DFT results

We ran rev-vdW-DF2 on a C-on-S substitution in GeS2 (germanium disulfide) (P42/nmc, tetragonal) (1 of 16 replaced) and found that its total magnetization of the cell is 1.998 μ_B and its highest spin magnetic moment among all atomic sites is 0.782 μ_B.
When C11H24Cl6Ga2Te2 (P-1, triclinic) (P = 1 GPa) is calculated with HSE06+D3, the mean atomic volume is 12.1 Å³ per atom.
When NiPtZn6 (Fmmm, orthorhombic) is calculated with r2SCAN, the Ni 3d electron count per atom (filled states) is 9.1, the centroid of the occupied Ni 3d PDOS (EF = 0) is -1.66 eV, the Pt 5d electron count per atom (filled states) is 9.4, the centroid of the occupied Pt 5d PDOS (EF = 0) is -3.78 eV, the Zn 3d electron count per atom (filled states) is 10 and the centroid of the occupied Zn 3d PDOS (EF = 0) is -7.83 eV.
We ran HSE06 on Nb4CrFeB4 (P4/m, tetragonal) and found that its density of states within about 0.2 eV of the Fermi energy is 0.221 states/eV per atom, its spin polarization near EF is -5.32 % and its highest spin magnetic moment among all atomic sites is 2.803 μ_B.
We ran r2SCAN on a random substitutional alloy of SrON (I4/mmm, tetragonal) and found that its average NN distance d(O–O) is 1.50 angstrom, its mean separation between nearest-neighbor oxygen and nitrogen atoms is 1.42 angstrom and its average NN distance d(N–N) is 1.19 angstrom.
We ran r2SCAN on CuMg2InSe4 (Cm, monoclinic) and found that its largest eigenvalue of κ_lat (r2SCAN, phonon BTE, T = 300 K) is 4.42 W/m-K and its r2SCAN gain in phonon thermal conductivity at room temperature with all elements monoisotopic is 1.38 %.
When Sr4In5Ge2 (P2/m, monoclinic) is calculated with r2SCAN, the mean Bader atomic volume of strontium is 22.0 Å³, the mean Bader atomic volume of indium is 37.2 Å³ and the mean Bader atomic volume of germanium is 31.8 Å³.
When C8H6Cl2O4 (Pnma, orthorhombic) is calculated with r2SCAN+rVV10, the enthalpy of formation is -0.32 eV atom⁻¹.
We ran r2SCAN+rVV10 on InOF(100) (Fddd)/CaCO3(10-14) (R-3c) and found that its ideal work of separation (W_sep) is 1.46 J/m², its minimum interfacial distance is 2.13 angstrom and its interface dipole Δ is 0.686 eV.
We ran r2SCAN on a random alloy of Sn0.967Si0.033 (Fd-3m) and found that its mean atomic volume is 34.8 Å³ per atom.
When RhIrPt (P4/nmm, tetragonal) is calculated with r2SCAN, the EFG asymmetry parameter η at the Rh site is 0.00.
When Ca3Mg9Ag2 (Immm, orthorhombic) is calculated with r2SCAN, the mean Bader charge on calcium atoms is 1.29 e, the mean Bader charge on magnesium atoms is 0.21 e and the mean Bader charge on silver atoms is -2.87 e.
We ran r2SCAN on CaPuV2O8 (I-4m2, tetragonal) and found that its mean atomic volume is 13.6 Å³ per atom.
We ran MS-PBEl on the Sr3Mg2 (1 0 1) surface (P4/mmm, tetragonal) (12.3-Å-thick slab) and found that its electron work function is 2.74 eV.
When Zr3BN5 (Pnma, orthorhombic) is calculated with r2SCAN, the crystallographic density Dx is 5.60 g/cm³, the decomposition energy (negative if stable) is 56 meV/atom and the cohesive energy of the solid is 6.90 eV atom⁻¹.
When LiSmCu2P2 (P-3m1, trigonal) is calculated with r2SCAN, the unscreened plasma frequency is 2.0 eV, the square root of the mean-square Fermi velocity is 0.63 ×10⁶ m/s, the N_↑(EF) + N_↓(EF) is 0.06 per eV per atom, the electron–phonon mass-enhancement parameter λ is 0.12, the electron-phonon coupling parameter for transport is 0.13 and the phonon energy ħω where cumulative λtr(ω) reaches λtr/2 is 16 meV.
We ran PET-OMat-S+D3(BJ) (machine-learned potential) on SrCaCdI6 (P312, trigonal) and found that its enthalpy of formation is -1.60 eV atom⁻¹.
We ran HSE06 on CaSc3O5 (Cmcm, orthorhombic) and found that its theoretical band gap is 0.00 eV.
When a F-on-S substitution in Cu2ZnSiS4 (copper zinc silicon sulfide) (Pmn21, orthorhombic) (Wyckoff position 2a at (0, 0.36, 0.87), chemical potentials most favourable to the defect) is calculated with r2SCAN with HSE06 band edges, the formation energy at the VBM for charge state +1 is 0.54 eV, the formation energy at the VBM for charge state 0 is 3.17 eV and the formation energy at the VBM for charge state -1 is 4.18 eV.
We ran PBEsol on a neutral Si-on-Sn antisite in BaPdSnSi2 (I4mm) (25-atom cell, from the pure elements) and found that its E_form is -0.09 eV.
We ran HSE06@PBE on a sheet of HfSn2S6 (+2.4% biaxial strain in its plane) and found that its ionization potential is 7.37 eV.
We ran r2SCAN on AgNiTiS3 (P21/m, monoclinic) and found that its magnetization M is 0.13 Bohr magnetons per atom.
When Tl2PbHgO2 (P21/m, monoclinic) is calculated with r2SCAN+rVV10, the nearest-neighbour bond length d(Tl–O) is 2.30 angstrom, the nearest-neighbour bond length d(Pb–O) is 2.32 angstrom and the nearest-neighbour bond length d(Tl–Hg) is 3.26 angstrom.
When inverse Heusler Fe2RuSi is calculated with r2SCAN, the ε′(633 nm) is 15 and the optical dielectric constant (imaginary part, 633 nm) is 43.
We ran r2SCAN on Y3AuGa3 (C2/m, monoclinic) and found that its shear elastic modulus is 51.0 GPa, its Young modulus is 127 GPa, its Poisson ratio (ν) is 0.24, its crystallographic density Dx is 7.10 g/cm³, its incompressibility K is 81.7 GPa and its elastic anisotropy (universal index) is 0.12.
When AgBeAlSe3 (P21, monoclinic) is calculated with HSE06, the theoretical band gap is 3.14 eV.
We ran r2SCAN+rVV10 on TaAu3 (P4/mmm, tetragonal) and found that its density of states within about 0.2 eV of the Fermi energy is 0.507 states/eV per atom and its average Fermi velocity is 6.877 10⁵ m/s.
We ran r2SCAN+rVV10 on a neutral Ba-site vacancy in BaSb2F12 (barium hexafluoroantimonate) (P-1, triclinic) (at the Ba-rich extreme) and found that its defect formation energy without geometry optimisation is 16.94 eV.
When LaAu5F8 (I-4m2) (on the lattice of LaAg5F8) is calculated with HSE06 (remark: without LO-TO splitting), the ω_max(Γ) is 417 cm⁻¹.
We ran r2SCAN on CrAlSi (Fdd2) and found that its Al quadrupolar coupling magnitude is 7.04 MHz, its highest pure quadrupole resonance frequency of aluminum is 2.11 MHz, its Si-site Vzz is -2.12 ×10²¹ V/m² and its EFG asymmetry parameter η at the Si site is 0.33.
When La4Ti3O12 (P-1, triclinic) is calculated with r2SCAN, the ΔE_hull is 101 meV/atom, the cohesive energy of the solid is 6.92 eV atom⁻¹ and the crystallographic density Dx is 5.41 g/cm³.
We ran r2SCAN+rVV10 on a neutral Au vacancy in K2AuSb (Cmcm) (Au-rich) and found that its E_form is 1.33 eV.